formula & symmetry & method & result \\
\hline
Nb12MoAl3 & Pmmm, orthorhombic & r2SCAN & plasma energy 2.90 eV; root-mean-square Fermi velocity 2.44 ×10⁵ m/s; ρ0 × λ 15.5 ×10⁻¹⁶ Ω m²; ωp,min 2.66 eV; maximum plasma energy ħω_p 3.06 eV; product of resistivity and electron mean free path along the most favourable axis 14.0 ×10⁻¹⁶ Ω m² \\
InAl2N3 & Cmc21, orthorhombic & r2SCAN with the gap of HSE06, with independent particles & k (film, λ = 193 nm) 0.73; optical constant n of the film at a wavelength of 193 nm 2.61 \\
Pd5S2 & C2/c & r2SCAN & plasma energy 2.62 eV; root-mean-square Fermi velocity 2.73 ×10⁵ m/s; ρ0 × λ 21.4 ×10⁻¹⁶ Ω m²; ωp,min 2.20 eV; maximum plasma energy ħω_p 2.94 eV; product of resistivity and electron mean free path along the most favourable axis 17.2 ×10⁻¹⁶ Ω m² \\
C9H9NO2 & P-1, triclinic & r2SCAN+rVV10 & electron effective mass for density of states calculations 4.4 m_e; effective density of states in the conduction band at room temperature 2.3e+20 cm^-3; energy of the next conduction band above the lowest one 0.06 eV; hole effective mass mh* 19 m_e; valence-band density-of-states effective mass 16 m_e; effective DOS Nv (T = 300 K) 1.5e+21 cm^-3 \\